DFT results

Compound; Space group; System; Method; Result; observed
MoZn3; Cmmm; -; DFT (r2SCAN); "Re(ε) at 633 nm 6.4; imaginary part of the dielectric function at 633 nm 22"; -
Na2PtC6N6; P-31m; -; HSE06+BSE; "spectral position of the lowest-energy bright exciton 5.435 eV; index of refraction n at a wavelength of 589 nm accounting for electron-hole attraction 1.700"; Na2PtC6N6 (phase not stated): refractive index = 1.549 (single crystal, least principal value)
NiPd2Zn9; P-1; -; DFT (r2SCAN); "average net Bader charge per Ni atom -0.24 e; average net Bader charge per Pd atom -0.57 e; average net Bader charge per Zn atom 0.15 e"; -
CuGa3As2Se2; P-4m2; Se_As defect, at the chemical potential limit most favorable to the defect; r²SCAN with HSE06 band edges; "formation energy at the VBM for charge state +1 -0.07 eV; formation energy at the VBM for charge state 0 0.90 eV"; -
CaYPd4In2; P-6m2; -; DFT (r2SCAN); "nearest-neighbour Pd–In distance 2.74 angstrom; nearest-neighbour Y–Pd distance 2.93 angstrom; nearest-neighbour Ca–Pd distance 3.03 angstrom"; -
BaZnCrF7; P21/c; -; hybrid DFT (HSE06); maximum absolute site-projected moment within Cr spheres 2.40 Bohr magnetons; -
Ba2IrO4; I4/mmm; -; DFT (r2SCAN); "volumetric mass density 8.19 g/cc; energy relative to the most stable decomposition products 14 meV per atom; atomisation energy per atom 5.33 eV atom⁻¹; density of states at the Fermi energy 0.37 per eV per atom"; -
Li3PuCl7; Cm; -; r²SCAN+rVV10 shifted to the HSE06 gap; "RI at 589 nm (vibration direction 28° from a) 1.89; refractive index along the b axis at 589 nm 1.94; index of refraction at 589 nm for light polarized 21° from the c-axis 1.96"; -
LaYIr2P2O2; P4mm; -; DFT (r2SCAN); theoretical energy gap including spin-orbit interaction 0.00 eV; -
Cs2Co2PtTe6; P21/c; -; DFT-PBEsol; "volumetric mass density 6.56 g/cc; energy relative to the most stable decomposition products 48 meV per atom"; -
Ca2Pt5Ag5; Pmmm; -; DFT (r2SCAN); "Bader volume averaged over Ca sites 14.3 Å³; Bader volume averaged over Pt sites 22.3 Å³; Bader volume averaged over Ag sites 18.2 Å³"; -
TlRhBr6; C2/m; -; r²SCAN+rVV10; ΔE(VB1–VB2) 0.15 eV; -
CsPt5Ga8; P4/mmm; -; DFT (r2SCAN); compression modulus 50 GPa; -
Sr2PtAg3Sn4; P-4m2; -; DFT (r2SCAN); "ωp 4.98 eV; vF,rms 7.38 ×10⁵ m/s; ρ·λ 15.4 ×10⁻¹⁶ Ω m²; lowest free-carrier plasma energy 2.97 eV; largest principal value of ωp 5.73 eV; ρ0λ along the best axis 11.9 ×10⁻¹⁶ Ω m²"; -
Sr2Cu6Ge2P3; I4/mmm; -; DFT (r2SCAN); mean ε2 over 800–2500 nm (interband only, no Drude term) 20; -
PtSc7Br12; R-3; -; hybrid DFT (HSE06); "theoretical minimum direct band gap 1.29 eV; theoretical energy gap including spin-orbit interaction 1.19 eV"; -